First-principles data

Within DFT-r2SCAN, Ti3Ru4Ta (Pmmm) is found to have a conventional cell volume of 118.0 Å³ and a number of atoms in the cell of 8.
Within WC, KAuH3 (I4/mmm) is found to have a unit cell volume (Z = 4) of 267.8 Å³.
Within r2SCAN+rVV10, BaInSb (P3m1) is found to have a cell volume of 107.3 Å³ and a number of formula units Z of 1.
KLuTi2O6 (Amm2) was studied in PBEsol+U, where its unit cell volume equals 233.5 Å³ and its number of atoms in the cell equals 20.
PtN2Se2 (C2/m) was studied in r2SCAN+rVV10, where its unit cell volume (Z = 2) equals 219.7 Å³.
BaGeP2Se8 (C2/m) was studied in AM05, where its cell volume equals 619.0 Å³ and its number of formula units Z equals 2.
Within vdW-DF-cx, Sn3Zn2O5 (R-3m) is found to have a unit cell volume (hexagonal axes, Z = 3) of 405.6 Å³.
Ag3CrF7 (Cm) was studied in DFT-PBEsol, where its unit cell volume equals 299.9 Å³ and its number of atoms in the cell equals 22.
In3Al2P2Sb3 (R3m) was studied in DFT-PBEsol, where its cell volume (hexagonal axes) equals 859.5 Å³ and its number of formula units Z equals 3.
Within PET-OMAD-S (machine-learned potential), Ba3As2Bi (P-62m) is found to have a volume of the conventional unit cell of 455.5 Å³, a number of atoms in the cell of 12 and a volume per atom of 37.96 Å³.
Li17MnTiTa17O36 (Cm) was studied in HSEsol, where its unit cell volume equals 1338 Å³, its number of atoms in the cell equals 144 and its volume per atom equals 9.290 Å³.
Within DFT-PBE, ordered Ga0.5Al0.5As (C222) is found to have a unit cell volume of 567.6 Å³ and a number of atoms in the cell of 24.
Within DFT-r2SCAN, Y5BeS4 (I4/m) is found to have a unit-cell volume (Z = 2) of 429.8 Å³.
CdHg2Zn2Te5 (Imm2) was studied in Stillinger-Weber (force field), where its unit cell volume equals 630.3 Å³, its number of formula units Z equals 2 and its volume per atom equals 31.51 Å³.
TiAsPS6 (R3) was studied in rVV10, where its cell volume V (hexagonal axes, Z = 3) equals 630.4 Å³.
Within DFT-PBEsol, NbAl (Pnma) is found to have a cell volume V of 131.8 Å³ and a number of atoms in the cell of 8.
CuAg5 (Cmmm) was studied in DFT-PBEsol, where its volume of the unit cell equals 189.6 Å³, its number of formula units Z equals 2 and its volume per atom equals 15.80 Å³.
Within PET-OMat-S (machine-learned potential), BGaP2 (P-4m2) is found to have a cell volume of 63.67 Å³ and a number of atoms in the cell of 4.
InTe (R3m) was studied in DFT (LDA), where its unit-cell volume (hexagonal axes, Z = 6) equals 410.8 Å³.
Rh7IrPt4 (P-3m1) was studied in DFT-r2SCAN, where its unit cell volume (Z = 1) equals 171.6 Å³.
Within optB86b-vdW, fcc cobalt metal is found to have a cell volume V of 42.24 Å³, a number of atoms in the cell of 4 and a volume per atom of 10.56 Å³.
HfSiC2 (P3m1) was studied in DFT-PBEsol, where its conventional cell volume equals 155.2 Å³ and its number of formula units Z equals 3.
GaBNP (P-6m2) was studied in DFT (LDA), where its volume of the unit cell (Z = 1) equals 58.28 Å³.
Within DFT-PBEsol, AgAsS2 (R-3) is found to have a unit-cell volume (hexagonal axes) of 1475 Å³ and a number of formula units Z of 18.